{"formula": "BaCuV₂O₇", "sg": "No. 62", "xc": "r²SCAN", "effective electron mass in the b direction [m₀]": 4.5, "me* along c [m₀]": 9.6}
{"formula": "Y₄TiO₄Se₄", "sg": "No. 12", "xc": "r²SCAN", "effective electron mass in the b direction [m₀]": 0.22, "CB effective mass me* at 10° from the a* direction [m₀]": 2.2, "electron effective mass at 10° from the c axis [m₀]": 18}
{"formula": "RaTiF₆", "sg": "No. 166", "xc": "r²SCAN", "conduction-band effective mass parallel to the ab plane [m₀]": 14, "me* along c [m₀]": 15}
{"formula": "Rb₃Pm₂DyO₆", "sg": "No. 12", "xc": "r²SCAN", "electron effective mass at 9° from the c axis [m₀]": 0.63, "effective electron mass m*e (⊥ to that direction) [m₀]": 0.60}
{"formula": "Na₇Y₂(P₃O₁₀)(P₂O₇)₂", "sg": "No. 13", "xc": "r²SCAN", "electron effective mass at 8° from the c axis [m₀]": 0.55, "effective electron mass in the b direction [m₀]": 0.56, "CB effective mass me* at 8° from the a* direction [m₀]": 0.64}
{"formula": "SrHgAs2O7", "sg": "P-1", "xc": "r²SCAN", "effective electron mass at 3° to the a direction [m₀]": 0.32, "conduction-band effective mass 8° off the ac-plane normal [m₀]": 0.43, "electron effective mass at 7° from the c axis [m₀]": 0.52}
{"formula": "Fr₃TcO₄", "sg": "No. 31", "xc": "r2SCAN+rVV10", "me*[100] [m₀]": 0.45, "effective electron mass in the b direction [m₀]": 0.47, "me* along c [m₀]": 0.53}
{"formula": "CsTiF₄", "sg": "No. 129", "xc": "r2SCAN+U", "conduction-band effective mass parallel to the ab plane [m₀]": 23}
{"formula": "Fr₂Li₃GaO₄", "sg": "No. 72", "xc": "r²SCAN", "me* along c [m₀]": 0.30, "me*[100] [m₀]": 0.35, "effective electron mass in the b direction [m₀]": 0.36}
{"formula": "MnGa₂MoO₆", "sg": "No. 15", "xc": "r2SCAN+U", "me* along c [m₀]": 2.3}
{"formula": "Magnéli phase Ti₆O₁₁", "xc": "r2SCAN+U", "electron effective mass at 3° from the b axis [m₀]": 3.6, "CB effective mass me* at 11° from the a* direction [m₀]": 5.7}
{"formula": "cobalt(II) pyrovanadate", "sg": "No. 12", "xc": "r2SCAN+U", "effective mass of electrons at an angle of 12° to [101̄] [m₀]": 2.3, "effective mass of electrons at an angle of 3° to [101] [m₀]": 4.2, "effective electron mass in the b direction [m₀]": 9.3}
{"formula": "RbNaB₂Br₈", "sg": "No. 148", "xc": "r2SCAN+rVV10", "conduction-band effective mass parallel to the ab plane [m₀]": 1.3, "me* along c [m₀]": 8.5}
{"formula": "LaAl₃(BO₃)₄", "sg": "No. 155", "xc": "r²SCAN", "conduction-band effective mass parallel to the ab plane [m₀]": 8.1, "me* along c [m₀]": 14}
{"formula": "Rb₂Ca₂SbP", "sg": "No. 99", "xc": "r2SCAN+rVV10", "conduction-band effective mass parallel to the ab plane [m₀]": 0.29, "me* along c [m₀]": 0.38}
{"formula": "KCrZrS₄", "sg": "No. 6", "xc": "r²SCAN", "effective electron mass in the b direction [m₀]": 0.31, "electron effective mass along [101̄] [m₀]": 11, "effective mass of electrons at an angle of 14° to [101] [m₀]": 18}
{"formula": "Ba2VO4", "sg": "I4/mmm", "xc": "r2SCAN+U", "conduction-band effective mass parallel to the ab plane [m₀]": 8.9, "me* along c [m₀]": 2.4}
{"formula": "Ag₂BiScS₄", "sg": "No. 10", "xc": "r²SCAN", "me* at 18° from the ab-plane normal [m₀]": 0.27, "effective electron mass in the b direction [m₀]": 0.28, "effective electron mass at 18° to the a direction [m₀]": 0.31}
{"formula": "Ca3BiSb", "sg": "Pmmn", "xc": "r2SCAN+rVV10", "me* along c [m₀]": 0.38, "me*[100] [m₀]": 0.81, "effective electron mass in the b direction [m₀]": 4.6}
{"formula": "AcCuIrO₅", "sg": "No. 2", "xc": "r²SCAN", "effective mass of electrons at an angle of 8° to [101̄] [m₀]": 2.7, "electron effective mass at 11° from the b axis [m₀]": 4.8, "effective mass of electrons at an angle of 21° to [101] [m₀]": 8.0}
{"formula": "RbK2TlCl4", "sg": "P2/m", "xc": "r2SCAN+rVV10", "effective electron mass in the b direction [m₀]": 0.54, "me* at 6° from the ab-plane normal [m₀]": 0.73, "effective electron mass at 6° to the a direction [m₀]": 1.1}
{"formula": "CoSbS", "sg": "Pca21", "xc": "r²SCAN", "effective electron mass in the b direction [m₀]": 1.6, "me*[100] [m₀]": 1.9, "me* along c [m₀]": 2.4}
{"formula": "C₁₄H₁₄N₂O₂S₂", "sg": "No. 2", "xc": "r2SCAN+rVV10", "me* at 8° from the ab-plane normal [m₀]": 3.4, "effective mass of electrons at an angle of 8° to [110] [m₀]": 4.6}
{"formula": "SrRu(BO₃)₂", "sg": "No. 148", "xc": "r²SCAN", "conduction-band effective mass parallel to the ab plane [m₀]": 7.8, "me* along c [m₀]": 31}
{"formula": "Ba₂CuPuO₆", "sg": "No. 87", "xc": "r²SCAN", "conduction-band effective mass parallel to the ab plane [m₀]": 6.9}
{"formula": "C₂₀H₂₀Cl₂N₂O₄", "sg": "No. 2", "xc": "r2SCAN+rVV10", "electron effective mass at 12° from the c axis [m₀]": 30, "effective electron mass at 19° to the a direction [m₀]": 43}
{"formula": "CsNaRe2O8", "sg": "P-3m1", "xc": "r²SCAN", "conduction-band effective mass parallel to the ab plane [m₀]": 8.1, "me* along c [m₀]": 20}
{"formula": "RhPuF₆", "sg": "No. 148", "xc": "r²SCAN", "conduction-band effective mass parallel to the ab plane [m₀]": 2.9, "me* along c [m₀]": 3.0}
{"formula": "chlorine(IV) oxide", "sg": "No. 61", "xc": "r2SCAN+rVV10", "effective electron mass in the b direction [m₀]": 3.2, "me*[100] [m₀]": 9.9, "me* along c [m₀]": 37}
{"formula": "Rb₃La₃NpS₈", "sg": "No. 166", "xc": "r2SCAN+rVV10", "conduction-band effective mass parallel to the ab plane [m₀]": 3.6}
{"formula": "CoGaCr₂O₆", "sg": "No. 146", "xc": "r2SCAN+U", "conduction-band effective mass parallel to the ab plane [m₀]": 3.4, "me* along c [m₀]": 2.1}
{"formula": "CsRb₂ZrCl₈", "sg": "No. 10", "xc": "r2SCAN+rVV10", "me*[100] [m₀]": 0.14}